Calculated properties

r²SCAN+rVV10 predicts that K2NdAcTe4 (potassium neodymium actinium telluride) (P2/m, no. 10) has a volume of the conventional unit cell of 310.8 Å³ and a number of atoms in the cell of 8.